DFT results

- Mn7Co5Po2 (space group Amm2, No. 38): r2SCAN with spin-orbit coupling in second variation orbital moment of the most magnetic atom in r2SCAN 0.047 μB
- RbAsS3 (space group P2_1, No. 4): r2SCAN+rVV10 electrons per atom (filled shells, Rb 4p) 6.0, band centre from the valence band top (filled shells, Rb 4p) -10.27 eV, electrons per atom (filled shells, As 4s) 1.7, band centre from the valence band top (filled shells, As 4s) -10.27 eV, electrons per atom (filled shells, As 4p) 2.9, electrons per atom (filled shells, S 3p) 4.5
- Ag2CdSnSe3S (space group Cm, No. 8): r2SCAN+rVV10 (remark: without LO-TO splitting) top optical phonon 321 cm-1
- Y2ZnGa9 (space group P4/mmm, No. 123): r²SCAN resistivity times mean free path along worst axis 20.8 ×10⁻¹⁶ Ω m²
- Ca2La3Mg3 (space group Immm): r²SCAN log moment slope with log volume 0.73, hydrostatic bulk modulus 27.0 GPa
- rhombohedral perovskite cesium germanium iodide: r2SCAN, corrected for spin-orbit coupling energy of formation -0.92 eV/atom
- Eu3Ta2N6 (space group I4/mmm, No. 139): r²SCAN wavelength (dip in reflectance) 700 nm, reflectance (dip in reflectance) 24 %
- SrRuO4 (space group I4_1/amd, No. 141): HSE calculated band gap 2.49 eV
- K2MgCoF6 (space group P4/mmm, No. 123): r2SCAN+U shifted to the HSE06 gap onset of direct absorption at 1 per μm 6.49 eV, calculated onset above band gap 1.38 eV, onset of direct absorption at 10 per μm 7.41 eV, direct absorption at 589 nm 0.00 per μm, efficiency of an ideal solar cell 0.5 μm thick by direct absorption 0.0 %
- Rb2AcReN4 (space group Pmn2_1, No. 31): r²SCAN distance to the next valence band 0.10 eV
- Ag2CuSiS4 (space group I-4, No. 82): r²SCAN states at the Fermi level per eV per atom of its element (Ag 4d) 0.39, states at the Fermi level per eV per atom of its element (Cu 3d) 1.14, states at the Fermi level per eV per atom of its element (Si 3p) 0.042, states at the Fermi level per eV per atom of its element (S 3p) 0.77
- ZnGa3ON3 (space group P1, No. 1): r²SCAN nearest neighbours (Ga–N) 1.91 Å, nearest neighbours (Ga–O) 1.93 Å, nearest neighbours (Zn–N) 1.96 Å
- C32H16O6 (space group P2_1/c, No. 14), at 1 GPa: PET-OMAD-S+D3(BJ) (machine-learned potential) (remark: without LO-TO splitting) top optical phonon 3130 cm-1
- MgIn2Se2S2 (space group R-3m): r2SCAN and r2SCAN+rVV10 static permittivity 10.2
- Tb3Ir3Ga8 (space group Immm, No. 71): r²SCAN density 10.65 g/cm³, energy above competing phases 59 meV/atom, states at Fermi level 0.44 per eV per atom
- Ba2ScAsO6 (space group Fm-3m, No. 225), Sn at the As position, 1 in 4: optB88-vdW (remark: doubtful: it includes the strain energy of another functional's geometry) substitution energy 0.09 eV
- K2NaH2F (space group Cm), -2.4% biaxial strain in the (001) plane: r²SCAN lattice constant a 18.91 Å, lattice constant b 3.635 Å, lattice constant c 6.599 Å, density 1.896 g/cm³, mean distance to the nearest neighbour 2.499 Å, shortest distance from K to its first shell of neighbours 2.564 Å
- Sc3Pt2Au3 (space group P-62m, No. 189): r²SCAN mean Bader basin volume (Sc) 10.3 Å³, mean Bader basin volume (Pt) 23.3 Å³, mean Bader basin volume (Au) 23.5 Å³
- ZrTi3N4 (space group Pm-3m), at 600 K: r²SCAN median free path (heat carriers) 51 nm, median speed (heat carriers) 4.9 km/s, median lifetime (heat carriers) 9.5 ps
- β-zirconium nitride bromide, N interstitial: r2SCAN+rVV10 with HSE06 band edges (remark: further charges may be stable) zero phonon line (electron capture at charge +1) 1.29 eV, relaxation energy (electron capture at charge +1) 0.84 eV, mean phonon energy (electron capture at charge +1) 42 meV, lower bound on the Huang Rhys factor (electron capture at charge +1) 20.3, classical barrier to nonradiative capture (electron capture at charge +1) 0.06 eV
- Ba2Mg7H18 (space group P-1): r²SCAN electrons per atom (filled shells, Ba 5p) 6.0, band centre from the valence band top (filled shells, Ba 5p) -11.44 eV, electrons per atom (filled shells, H 1s) 1.7, band centre from the valence band top (filled shells, H 1s) -1.77 eV
- CuAuAl2Te4 (space group I-4), electrons: HSE06+SOC highest power factor over relaxation time (300 K) 13 ×10¹⁰ W/(m K² s), highest power factor over relaxation time (600 K) 43 ×10¹⁰ W/(m K² s), highest power factor over relaxation time (900 K) 74 ×10¹⁰ W/(m K² s)
- Sr2La2MgRu3O12 (space group P2_1/c, No. 14): r²SCAN calculated whole band gap of the insulating spin 0.96 eV
- K2Na(CO3)(HCO3)·2H2O (space group Pnma, No. 62): r2SCAN+rVV10 mean electron mass 0.61 m_e
- LaCeAsO2 (space group I4mm): r²SCAN electrons per atom (filled shells, Ce 4f) 1.0, band centre from the valence band top (filled shells, Ce 4f) -1.76 eV, electrons per atom (filled shells, As 4s) 1.6, band centre from the valence band top (filled shells, As 4s) -9.60 eV, electrons per atom (filled shells, As 4p) 3.8, band centre from the valence band top (filled shells, As 4p) -1.37 eV
- Ti3Sn2O10 (space group P-42_1m, No. 113): HSE calculated least direct gap 3.54 eV, calculated band gap with spin-orbit coupling 3.54 eV
- Tl3BS3 (space group P21/m), N on S's site, site 2e at 0.33 0.25 0.57, in the growth that favours it most: r2SCAN with HSE06 band edges formation energy with Fermi level in mid gap 3.22 eV
- Y5GaN6 (space group P2/m, No. 10), on the lattice of Sc5GaN6: HSE mean distance to the nearest neighbour 2.196 Å, mean distance from the Y site to its 6 nearest neighbours 2.242 Å
- Ca2V3O8 (space group C2/m): r2SCAN+U rms displacement along one axis at 0 K (Ca) 0.046 Å, rms displacement along one axis at 0 K (V) 0.040 Å, rms displacement along one axis at 0 K (O) 0.055 Å
- CaPd2In7 (space group I4/mmm, No. 139): r²SCAN states at the Fermi level 0.31 per eV per atom
- film of cubic V3Sn(110) on cubic BaZrO3(110): r2SCAN+rVV10 with HSE06 band edges (remark: this method failed a lab check: a barrier's change between two metals on one substrate) electron barrier 0.428 eV, hole barrier 4.25 eV
- AgCuCdSiSe4 (space group I-4), electrons: r2SCAN+SOC (remark: The undoped crystal's own electrons and holes change the coefficient by 10 μV/K or more up to 10¹⁸ per cm³ at 900 K, and the second set's often at heavier doping and lower temperature too. Those values hang on the gap, and on giving electrons and holes the same relaxation time. r2SCAN usually makes a gap too narrow. HSE06 gives these bands a gap of 1.32 eV) highest power factor over relaxation time (with a coefficient of at least 100 microvolt per K, 900 K) 6.5 ×10¹⁰ W/(m K² s)